First-principles data

Formula & Space group & Case & Functional & Remark & Result & experiment \\
\hline
Sc2PtZn3 & Fmmm, #69 & - & DFT (r2SCAN) & - & plasma frequency 4.18 eV; rms Fermi velocity 4.92 ×10⁵ m/s; resistivity times mean free path 14.9 ×10⁻¹⁶ Ω m²; lowest plasma frequency 3.17 eV; highest plasma frequency 5.28 eV; resistivity times mean free path along best axis 9.48 ×10⁻¹⁶ Ω m² & - \\
HoSeF & Pnma & (011) surface & r2SCAN+rVV10 & 4f levels left out & surface ionization energy 6.0 eV & - \\
PbCeAg2Br8 & P-1, #2 & - & r2SCAN+rVV10 & - & electrons per atom (filled shells, Ag 4d) 9.9; band centre from the valence band top (filled shells, Ag 4d) -2.28 eV; electrons per atom (filled shells, Pb 6s) 2.0; band centre from the valence band top (filled shells, Pb 6s) -6.93 eV; electrons per atom (filled shells, Pb 6p) 1.4; electrons per atom (filled shells, Ce 5d) 2.0 & - \\
NASICON-type AgZr2(PO4)3 & - & - & hybrid DFT (HSE06) & - & theoretical band gap 5.8 eV & - \\
Bi4GeTe6S & P-3m1, #164 & - & r2SCAN+rVV10 and r2SCAN & - & electron Frohlich coupling 0.580; electron polaron binding 8.9 meV; hole Frohlich coupling 0.477; hole polaron binding 7.4 meV; hole polaron mass 0.22 m_e; mean longitudinal polar phonon 16 meV & - \\
Si2CN4(100)/cubic C(110) & - & - & r2SCAN+rVV10 with HSE06 band edges & - & valence offset (film less substrate) -1.30 eV & - \\
3C-AlN & - & (331) face & r2SCAN+rVV10 & may be polar & surface energy 3.5 J/m² & - \\
CaTe2O5 & P2_1/c, #14 & electron transport & r2SCAN with spin–orbit coupling & - & Seebeck coefficient at 600 K (doping 1e+18 per cm³) -604 μV/K; Seebeck coefficient at 600 K (doping 1e+19 per cm³) -407 μV/K; Seebeck coefficient at 600 K (doping 1e+20 per cm³) -219 μV/K; Seebeck coefficient at 600 K (doping 1e+21 per cm³) -80 μV/K & - \\
La2Ru3Ir & R-3m, #166 & - & DFT (r2SCAN) & - & states at the Fermi level per eV per atom of its element (La 5d) 0.25; states at the Fermi level per eV per atom of its element (La 4f) 0.065; states at the Fermi level per eV per atom of its element (Ru 4d) 1.28; states at the Fermi level per eV per atom of its element (Ir 5d) 1.00 & - \\
Rb2LaBiTe4 & P2/m, #10 & - & r2SCAN+rVV10 shifted to the HSE06 gap & - & theoretical onset above band gap 0.24 eV; onset of direct absorption at 10 per μm 2.62 eV; direct absorption at 589 nm 0.00 per μm; efficiency of an ideal solar cell 0.5 μm thick by direct absorption 13.8 % & - \\
chalcopyrite ZnGeAs2 & I-42d & As vacancy & r2SCAN with HSE06 band edges & further charges may be stable & unpaired electrons (charge 0) 1; unpaired electrons (charge -1) 0.00 & - \\
Tl2Zn3TcF12 & R-3m & - & hybrid DFT (HSE06) & - & theoretical least direct gap 4.49 eV & - \\
SrCa2F6 & P-31m & -0.8% biaxial strain in the (0001) plane & HISS & - & lowest optical phonon at the zone centre (negative if imaginary) 87.67 cm⁻¹ & - \\
Ba2Cu4SnSb3 & P-4m2, #115 & - & DFT (r2SCAN) & - & field gradient Vzz (Ba) 3.47 ×10²¹ V/m²; field gradient's asymmetry (Ba) 0.47; quadrupole coupling size (Ba) 19.8 MHz; highest NQR line (Ba) 10.3 MHz; field gradient Vzz (Sn) -26.6 ×10²¹ V/m²; field gradient's asymmetry (Sn) 0.00 & - \\
Ba3As2P & P-62m, #189 & electron transport & r2SCAN with spin–orbit coupling & The undoped crystal's own electrons and holes change the coefficient by 10 μV/K or more up to 10¹⁸ per cm³ at 600 K and up to 10¹⁹ at 900 K, and the second set's often at heavier doping and lower temperature too. Those values hang on the gap, and on giving electrons and holes the same relaxation time. r2SCAN usually makes a gap too narrow. HSE06 gives these bands a gap of 0.91 eV & highest power factor over relaxation time (300 K) 4.7 ×10¹⁰ W/(m K² s); highest power factor over relaxation time (600 K) 16 ×10¹⁰ W/(m K² s); highest power factor over relaxation time (900 K) 29 ×10¹⁰ W/(m K² s) & - \\
K3Al2As3 & P2_1/m, #11 & selenium-for-arsenic substitution (SeAs), site multiplicity 2, Wyckoff letter e, coordinates 0.67 0.25 0.26 & r2SCAN+rVV10 with HSE06 band edges & - & transition level above valence band (+1/-1) 1.64 eV; transition level below conduction band (+1/-1) 0.45 eV & - \\
Ac2MnCrO6 & Cmmm, #65 & - & r2SCAN+U & - & nearest neighbours (Mn–O) 1.90 Å; nearest neighbours (Cr–O) 1.97 Å; nearest neighbours (Ac–O) 2.76 Å & - \\
CaPt2 & P6_3/mmc, #194 & - & hybrid DFT (HSE06) & - & density of states within about 0.4 eV of the Fermi level 0.368 states/eV per atom & - \\
Ba2Ca2As2O & I4/mmm, #139 & absolute temperature 600 K & r2SCAN+rVV10 & - & frequency below which heat is carried (50%) 43 cm-1; frequency below which heat is carried (90%) 224 cm-1 & - \\
YAg(SO4)2 & R-3, #148 & - & DFT (r2SCAN) & - & nearest neighbours (S–O) 1.45 Å; nearest neighbours (Y–O) 2.26 Å; nearest neighbours (Ag–O) 2.88 Å & - \\
C2H6ClCuN7 & P21/c & - & r2SCAN+rVV10 & - & electrons per atom (filled shells, H 1s) 0.6; band centre from the valence band top (filled shells, H 1s) -6.54 eV; electrons per atom (filled shells, Cl 3p) 5.2; band centre from the valence band top (filled shells, Cl 3p) -3.55 eV & - \\
Ba3InBi & C2/m, #12 & - & r2SCAN+rVV10 & - & quadrupole coupling size (Bi) 132 MHz; highest NQR line (Bi) 22.0 MHz & - \\
RbGaCl3 & P2_1/c, #14 & - & r2SCAN+rVV10 & - & mean electron mass 4.40 electron masses & - \\
Ni2PtF8 & C2/m, #12 & - & r2SCAN+U & - & mean Bader basin volume (Ni) 8.9 Å³; mean Bader basin volume (Pt) 12.3 Å³; mean Bader basin volume (F) 12.4 Å³ & - \\
La4Bi2S9 & Pnma, #62 & bismuth vacancy (VBi), 4c site (0.43, 0.25, 0.44), most favorable growth conditions for this defect & r2SCAN+rVV10 with HSE06 band edges & further charges may be stable & formation energy with Fermi level in mid gap 1.94 eV & - \\
Hf3Zr7 & Immm & - & DFT (r2SCAN) & - & absorption of a small sphere in water (400 to 700 nm) 14 μm²/μm³; absorption of a small sphere in water (700 to 1350 nm) 4.9 μm²/μm³ & - \\
Ag3Au3In & R3 & (3-1-21) surface & DFT (r2SCAN) & - & surface energy 0.8 J/m² & - \\
alpha-AlF3 & R-3c, #167 & - & DFT-PBEsol & - & lowest optical phonon at the zone centre (negative if imaginary) 83.62 cm⁻¹; mean electronic relative permittivity 1.971; long-wavelength refractive index (mean over directions) 1.404; birefringence (extraordinary less ordinary index) 0.001 & refractive index 1.376 \\
ZnGa2SeTe3 & C2, #5 & - & PBEsol+D3(BJ) & - & mean electron mass 0.15 electron masses & - \\
BaAg2GeTe3S & P1, #1 & - & r2SCAN+rVV10 & - & electrons per atom (filled shells, Ge 4p) 2.4; electrons per atom (filled shells, Te 5s) 1.8; band centre from the valence band top (filled shells, Te 5s) -11.32 eV; electrons per atom (filled shells, Te 5p) 4.7; band centre from the valence band top (filled shells, Te 5p) -2.77 eV; electrons per atom (filled shells, S 3p) 4.9 & - \\
Rb2NaRhBr6 & P-3m1, #164 & neutral fluorine interstitial (F_i), periodic cell with 30 atoms & AM05 & - & theoretical gap between filled and empty levels 0.000 eV & - \\
ordered GaAs0.2Sb0.8 & Cm, #8 & - & mBEEF & doubtful: it includes the strain energy of another functional's geometry & energy of formation -0.2 eV per atom & - \\